Calculated properties

* TiWO4 (P21/c): HSEsol cell volume V 248.6 Å³, number of atoms in the cell 24
* orthorhombic Ag2SO4 (Fddd): DFT (r2SCAN) cell volume V (56 atoms) 763.6 Å³
* CdIn (Cmmm): PET-MAD-S 1.6 (machine-learned potential) cell volume V (Z = 6) 285.7 Å³
* Zr$_6$PtSn (Pm-3, no. 200): WC cell volume V 163.2 Å³, number of formula units Z 1
* ZnCdGa$_4$O$_8$ (F-43m, no. 216): GFN1-xTB (tight binding) cell volume V 665.6 Å³, number of formula units Z 4, volume per atom 11.88 Å³
* Sc$_2$YAlN$_4$ (P3m1, no. 156): DFT (r2SCAN) cell volume V (8 atoms) 111.4 Å³
* silicon(IV) oxide (SiO$_2$) (C2/c, no. 15): Vashishta (force field) cell volume V (Z = 8) 342.6 Å³
* lanthanum orthoniobate (LaNbO$_4$) (Cmc2$_1$, no. 36): DFT (r2SCAN) cell volume V (24 atoms) 327.9 Å³
* Co$_2$FeSi (Fm-3m, no. 225): PET-OMat-S (machine-learned potential) cell volume V 177.4 Å³, number of atoms in the cell 16
* Ti$_{48}$SnSi$_{15}$ (P-6m2, no. 187): DFT (r2SCAN) cell volume V 999.0 Å³, number of atoms in the cell 64
* BiHg$_2$TaF$_6$ (C2/m, no. 12): r2SCAN+rVV10 cell volume V 770.0 Å³, number of atoms in the cell 40
* Ti$_2$AgCuAl$_2$ (P-6m2, no. 187): DFT-PBEsol cell volume V 91.67 Å³, number of formula units Z 1, volume per atom 15.28 Å³
* delafossite copper indium oxide: SevenNet-l3i5 (machine-learned potential) cell volume V (hexagonal axes) 170.3 Å³, number of atoms in the cell 12
* Mo$_2$Pt$_3$ (P-3m1, no. 164): DFT (r2SCAN) cell volume V (Z = 2) 155.9 Å³
* CdWSe$_4$ (P2/c, no. 13): PET-OMat-S (machine-learned potential) cell volume V (Z = 2) 309.0 Å³
* LaZrSbO$_6$ (P312, no. 149): DFT-PBEsol cell volume V (9 atoms) 129.3 Å³